- orthorhombic Hf₂Ti (Cmmm): PBEsol cell volume V 237.4 Å³, number of formula units Z 4, volume per atom 19.78 Å³
- trigonal AuSbTe₂ (P3m1): HSE06 cell volume V (4 atoms) 123.3 Å³, volume per atom 30.83 Å³
- orthorhombic PtZrSi (Pnma): PBE cell volume V 199.4 Å³, number of formula units Z 4
- hexagonal AgLaO₂ (P6₃/mmc): r2SCANh cell volume V 155.1 Å³, number of atoms in the cell 8, volume per atom 19.39 Å³
- Bi-IV (Cmce): PBEsol unit cell volume 493.7 Å³, number of atoms in the cell 16
- SnGe9 (Imm2): MACE-MPA-0 (machine-learned potential) conventional cell volume 488.3 Å³, number of atoms in the cell 20
- monoclinic GeBiSbTe₄ (P2): PET-OMAD-S (machine-learned potential) volume of the unit cell (Z = 2) 443.6 Å³
- Rh8CuAu (P4/m): rMS-RPBEl unit-cell volume 138.4 Å³, number of formula units Z 1
- orthorhombic ordered Ti₀.₅Hf₀.₅O₂ (Cmmm): PET-OMat-S (machine-learned potential) unit cell volume 140.2 Å³, number of atoms in the cell 12
- NaNSiO (R3m): MACE-MPA-0 (machine-learned potential) volume of the conventional unit cell (hexagonal axes, Z = 3) 210.7 Å³
- tetragonal Sc₂Zn₂Ba₃As₂O₅ (I4/mmm): HSE06 unit cell volume (Z = 2) 499.0 Å³
- monoclinic Rb₂H₂Te (C2/c): HSE06 cell volume V (Z = 4) 629.8 Å³